Calculated properties

PBEsol+DMFT predicts that Zr2PdMn3Al2 (space group P3m1) (+0.8% biaxial strain in the (10-10) plane) has a max. long-lived d moment (PM state) of 2.852 μB and a maximum equal-time d-shell moment of 3.175 μB.